{"formula": "NiIr intermetallic", "sg": "I4₁/amd", "xc": "DFT (r2SCAN)", "unit cell volume [Å³]": 99.04, "number of atoms in the cell": 8}
{"formula": "ScNbNi₂Pb₂ intermetallic", "sg": "R3m", "xc": "DFT (r2SCAN)", "unit cell volume (hexagonal axes) [Å³]": 343.1, "number of atoms in the cell": 18, "volume per atom [Å³]": 19.06}